Calculated properties

Calculations on RuB (ruthenium monoboride) [P6̄m2] with optPBE-vdW yield a density of states N(E) averaged over approximately E_F ± 0.2 eV of 0.295 states/eV per atom and an avg. Fermi velocity v_F of 6.322 10⁵ m/s. With AM05, we obtain for In₄BNP₄ [R3m] (-2.4% axial strain in the [0001] direction) a computed bandgap energy of 0.00 eV. Calculations on TaW3C2N2 [P3m1] with DFT-r2SCAN yield a density of states N(E) averaged over approximately E_F ± 0.2 eV of 0.308 states/eV per atom. Calculations on In₅SnBi [P4/mmm] with DFT-r2SCAN yield an ε_2^inter(3 eV) of 8.1 and an ε_2^inter(5 eV) of 2.0. Calculations on Ca2CoPdO5 [Cmc21] with r²SCAN+U yield a shortest Co–O distance of 1.90 angstrom, a shortest Pd–O distance of 2.00 angstrom and a shortest Ca–O distance of 2.31 angstrom. With RPA@r²SCAN, we obtain for InBi (indium bismuthide) [P4/nmm] an E_form of 0.01 eV/atom. With DFT-r2SCAN, we obtain for Ti₃Ta₂NbC₆ [C2/m] a mean net atomic charge of Ti from Bader analysis of 1.79 e, a mean net atomic charge of Ta from Bader analysis of 2.05 e, a mean net atomic charge of Nb from Bader analysis of 1.87 e and a mean net atomic charge of C from Bader analysis of -1.89 e. With DFT-HSE06, we obtain for Be₂(BO₃)F [R3̄c] a computed direct band gap of 8.16 eV and a computed energy gap including spin-orbit interaction of 8.16 eV.